Computed values

## SnGe2 [P-3m1]
LDA results
computed band gap Eg: 0.00 eV

## Al2H2Sr [P-3m1, no. 164]
isotropic Eliashberg theory in PBEsol results
superconducting transition temperature from isotropic Eliashberg theory: 0.0 K

## C4Ti2WZr [I-4m2, no. 119]
r²SCAN results
electronic density of states near the Fermi level (within about 0.2 eV): 0.308 states/eV per atom

## ordered Sc0.5Al0.5N [P-4m2, no. 115], under biaxial strain of +2% in the (001) plane
GGA-PBEsol results
atomic volume: 12.4 A^3/atom

## high-temperature cubic barium sulfate
GGA-PBE results
ΔEf: -2.10 eV atom⁻¹
experimental value: BaSO4 (barite, Pnma): formation enthalpy -1473 kJ/mol (298 K)

## MoN2Zn [P63mc, no. 186], carriers: both
HSE results
Nv*K* for holes (HSE06): 1
assured hole Fermi surface complexity factor (HSE06): 1
smallest HSE06-calculated vertical energy distance from the hole band to the next band near the VB edge: 1.33 eV

## ordered Zn0.5Cd0.5Te [P3m1, no. 156], -2.25% [11-20] uniaxial strain
GGA-PBE results
unit-cell parameter a: 4.516 angstrom
lattice parameter c: 29.97 angstrom
crystallographic density Dx: 5.524 g/cc
mean nearest-neighbour distance: 2.743 angstrom
d_min(Zn–first shell): 2.677 angstrom
maximum distance from Zn to its first-shell neighbors: 2.743 angstrom

## CCaI3NS [P21/m, no. 11]
HSE results
computed smallest direct band-gap energy Eg,dir: 1.81 eV

## Gd(NH2)3 [P63/m]
r2SCAN+rVV10 results
remark: the magnetic order is undecided
magnetic moment per atom: 0.70 μ_B/atom

## Al2GeO6Sr [P4/mmm, no. 123], at 2 GPa
GGA-PBE results
electronic density of states near the Fermi level (within about 0.2 eV): 0.683 states/eV per atom

## Pd3Te2 [Cmcm]
r²SCAN results
ΔEf: -0.34 eV atom⁻¹

## AcCl2O2Y [Pmc21, no. 26]
HSE results
computed band gap Eg: 6.38 eV

## Mg4S5Yb [I4/m, no. 87]
HSE results
computed smallest direct band-gap energy Eg,dir: 2.13 eV

## sylvanite (AgAuTe4)
r2SCAN+rVV10 results
crystallographic density Dx: 7.96 g/cc
decomposition energy ΔEd (compound minus competing phases): -20 meV per atom
E_coh: 2.91 eV atom⁻¹
DOS(EF): 0.04 per eV per atom
experimental value: density 8 g/cm³ (sylvanite)

## NbO6TiY [Cm, no. 8]
HSE results
computed smallest direct band-gap energy Eg,dir: 5.09 eV

## A-type yttria
HSE06@PBE results
computed band gap Eg: 5.96 eV
experimental value: Y2O3 (Ia-3): band gap 5.6 eV (approximate value)

## ordered In0.5Ga0.5N [R-3m, no. 166], same cell size and shape as ScGaN2
optB86b-vdW results
remark: doubtful
hole effective mass (harmonic mean over directions): 0.611 m_0

## Ca2N3V [P-1, no. 2]
r2SCAN+rVV10 results
pressure dependence of the mean index of refraction d⟨n⟩/dP: 7.82 10⁻³ per GPa
maximum stress-optic coefficient: 19.65 per TPa
maximum M2 (longitudinal acoustic mode): 11.29 10⁻¹⁵ s³/kg
max. Brillouin FOM (n⁷p²/ρv): 881 10⁻⁹ m² s/kg

## cubic zinc sulphide, uniaxial ε_[111] = +1%, ε⊥ = 0
AM05 results
strain energy: 0.777 meV per atom
σ_uniaxial (tensile > 0): 1.221 GPa

## ordered Ta0.5Nb0.5Ru [P4/mmm, no. 123]
GGA-PBEsol results
elastic constant C13: 195.7 GPa
elastic constant C33: 350.9 GPa
elastic constant C44: 79.21 GPa
directionally averaged bare plasma frequency: 5.779 eV
intraband plasma frequency ωp (E ∥ ab): 5.866 eV
unscreened plasma frequency along c: 5.603 eV

## niobium(V) oxide (Nb2O5) [C2, no. 5]
HSE results
computed smallest direct band-gap energy Eg,dir: 3.09 eV
experimental value: Nb2O5 (orthorhombic, Pbam): band gap 3.5 eV

## ZnO [F-43m], +3% biaxial strain in the (111) plane
HSE06@PBE results
computed minimum direct energy gap: 2.274 eV
experimental value: unstrained ZnO (zinc blende, F-43m): band gap 3.27 eV

## Ga2LaRh3 [P6/mmm, no. 191]
r²SCAN results
shear elastic modulus: 76.4 GPa
elastic modulus: 196 GPa

## B2GdRu [Pnma, no. 62]
r²SCAN results
ΔEf: -0.59 eV atom⁻¹